Computed values

crystal; space group; theory; fractional change in magnetic moment per fractional change in volume; K [GPa]
N1 Sn2 Y4; I4/mmm; r2SCAN; 0.14; 78.2
Rh5PdPt6; Immm; r2SCAN; 11.1; 225